Computed values

* monoclinic VCo₃Pd₂ in C2/m, at the lattice parameters of VCo₃Ni₂: r2SCAN meta-GGA (remark: doubtful) density of states within about 0.2 eV of the Fermi level 0.821 states/eV per atom, spin polarisation near the Fermi level -55.63 %, largest spin moment on one atom 1.483 μB
* rhombohedral Ni₃InSnS₂ in R3̄m, biaxially strained by +0.75% in the (0001) plane: r2SCAN meta-GGA density of states within about 0.2 eV of the Fermi level 0.449 states/eV per atom, energy relative to the unstrained cell 0.847 meV/atom, mean in-plane stress, positive in tension 1.085 GPa
* rhombohedral Sr₂PdAg in R3m: MS0 density of states within about 0.2 eV of the Fermi level 0.613 states/eV per atom, mean Fermi velocity 5.087 10⁵ m/s
* monoclinic NbW₂Mo₈ in C2/m, (100)-oriented surface, film thickness 16.8 Å: SOGGA density of states within about 0.2 eV of the Fermi level 0.722 states/eV per atom
* LaPd2Ga in R-3m, on the lattice of LaNi2Ga: TPSS density of states within about 0.2 eV of the Fermi level 0.591 states/eV per atom, mean Fermi velocity 5.049 10⁵ m/s
* cubic ScZrRuCo in F4̄3m, (110)-oriented surface, film thickness 6.7 Å: BEEF-vdW (remark: doubtful) density of states within about 0.2 eV of the Fermi level 1.003 states/eV per atom
* WRu2Cu in P4/mmm, on the lattice of WPt2Cu: DFT (PBEsol) density of states within about 0.2 eV of the Fermi level 1.270 states/eV per atom, Drude plasma energy (mean over directions) 6.270 eV, Drude plasma energy (in the basal plane) 6.827 eV, Drude plasma energy (along c) 4.971 eV, resistivity times mean free path, ρλ (mean over directions) 5.722 10⁻¹⁶ Ω m², resistivity times mean free path, ρλ (in the basal plane) 4.996 10⁻¹⁶ Ω m²
* rhombohedral Zr₂ZnAl₃ in R3̄m: r2SCAN+SOC density of states within about 0.2 eV of the Fermi level 0.454 states/eV per atom
* trigonal AuCu₃Sn₂Bi₂ in P3m1, (112̄0)-oriented surface, film thickness 10.7 Å: HSE06 hybrid DFT density of states within about 0.2 eV of the Fermi level 0.324 states/eV per atom
* cubic CrMn₂Co in Fm3̄m: vdW-DF-C09 (remark: doubtful) density of states within about 0.2 eV of the Fermi level 0.431 states/eV per atom, mean Fermi velocity 2.757 10⁵ m/s, spin polarisation near the Fermi level 52.27 %, largest spin moment on one atom 2.921 μB
* tetragonal U₂Co₂Ga in P4/mbm: HSE06 hybrid DFT (remark: doubtful) density of states within about 0.2 eV of the Fermi level 0.498 states/eV per atom
* orthorhombic CaLaIn₄ in Imm2, uniaxially strained by -2% along [100]: r2SCAN meta-GGA density of states within about 0.2 eV of the Fermi level 0.495 states/eV per atom, energy relative to the unstrained cell 2.478 meV/atom, uniaxial stress, positive in tension -1.463 GPa
* tetragonal FeZr₂Ga₂ in P4/mbm, at the lattice parameters of FeTi₂Ga₂: DFT (PBEsol) density of states within about 0.2 eV of the Fermi level 0.454 states/eV per atom, spin polarisation near the Fermi level -11.40 %, largest spin moment on one atom 0.926 μB
* NbPt in Pmma, +5.4% shear strain between [010] and [001]: DFT (PBEsol) density of states within about 0.2 eV of the Fermi level 0.858 states/eV per atom, mean Fermi velocity 4.005 10⁵ m/s, energy relative to the unstrained cell 11.60 meV/atom, shear stress 4.181 GPa
* Hf3FeRh2 in P4/mmm, +2.4% biaxial strain in the (001) plane: MS-B86bl density of states within about 0.2 eV of the Fermi level 0.681 states/eV per atom, spin polarisation near the Fermi level 24.27 %, largest spin moment on one atom 1.283 μB
* hexagonal CePdSb in P6₃/mmc: HISS density of states within about 0.2 eV of the Fermi level 0.237 states/eV per atom, spin polarisation near the Fermi level 54.13 %, largest spin moment on one atom 1.013 μB [experiment: CePdSb (phase not stated): ordered moment 0.9 μB (for Ce, low temperature)]
* FePt5 in Cmmm: DFT-LDA density of states within about 0.2 eV of the Fermi level 1.079 states/eV per atom, spin polarisation near the Fermi level -18.84 %, largest spin moment on one atom 3.164 μB
* YGeTeO6 in P312: WC (remark: doubtful: the average over energy may be far from the value at the Fermi level itself, and can even change the other way) density of states within about 0.2 eV of the Fermi level 0.485 states/eV per atom
* Heusler ScPd2Sn in Fm-3m, +3% uniaxial strain along [001]: rev-vdW-DF2 density of states within about 0.2 eV of the Fermi level 0.516 states/eV per atom, mean Fermi velocity 4.716 10⁵ m/s, energy relative to the unstrained cell 1.422 meV/atom, uniaxial stress, positive in tension 0.837 GPa
* orthorhombic V₂Al in Cmcm, at a pressure of 9 GPa: DFT-LDA density of states within about 0.2 eV of the Fermi level 0.891 states/eV per atom
* HfScCu in P4/mmm: HSE12+SOC (remark: doubtful: the average over energy may be far from the value at the Fermi level itself, and can even change the other way) density of states within about 0.2 eV of the Fermi level 0.835 states/eV per atom
* tetragonal Ba₂CoAuN in P4/mmm, at a pressure of 1.5 GPa: rev-vdW-DF2 density of states within about 0.2 eV of the Fermi level 0.468 states/eV per atom
* CaPtGa6 in P4/mmm, -1% biaxial strain in the (001) plane: OFR2 density of states within about 0.2 eV of the Fermi level 0.295 states/eV per atom
* hexagonal Hf₆NiGa₂ in P6̄2m, uniaxially strained by -1.5% along [0001]: rSCAN density of states within about 0.2 eV of the Fermi level 0.919 states/eV per atom
* MoNiB₂, film, in (001) orientation,, thickness t ≈ 13 Å (ordered-cell indices), Ir substitution at the outermost Ni sites: DFT (PBEsol) density of states within about 0.2 eV of the Fermi level 0.383 states/eV per atom
* LaHgBiO in P4/nmm: DFT (PBEsol) density of states within about 0.2 eV of the Fermi level 0.224 states/eV per atom, elastic constant C11 102.2 GPa, elastic constant C12 52.82 GPa, elastic constant C13 41.51 GPa, elastic constant C33 49.33 GPa, elastic constant C44 -8.29 GPa
* TiMo2Se6 in P3m1, -1.5% biaxial strain in the (0001) plane, other dimensions held: r2SCAN+D3(BJ) density of states within about 0.2 eV of the Fermi level 0.137 states/eV per atom, energy relative to the unstrained cell 6.477 meV/atom, mean in-plane stress, positive in tension -3.431 GPa
* hexagonal Hf₄N₂AsS in P6̄m2: DFT-LDA density of states within about 0.2 eV of the Fermi level 0.345 states/eV per atom
* tetragonal Pt₂Si, biaxially strained by +2.4% in the (100) plane: MS1 density of states within about 0.2 eV of the Fermi level 0.249 states/eV per atom, mean Fermi velocity 10.84 10⁵ m/s, energy relative to the unstrained cell 13.41 meV/atom, mean in-plane stress, positive in tension 5.254 GPa
* UAs in Fm-3m: r2SCAN meta-GGA density of states within about 0.2 eV of the Fermi level 1.513 states/eV per atom, mean Fermi velocity 1.382 10⁵ m/s, spin polarisation near the Fermi level 82.73 %, largest spin moment on one atom 2.488 μB [experiment: ordered moment 1.9 μB (NaCl type, for U, type f1 magnetic phase, neutron diffraction)]
* tetragonal MgAu₅Al in P4/mmm: DFT-LDA density of states within about 0.2 eV of the Fermi level 0.294 states/eV per atom
* tetragonal Nb₃Se₂ in I4/mmm: SCAN density of states within about 0.2 eV of the Fermi level 0.388 states/eV per atom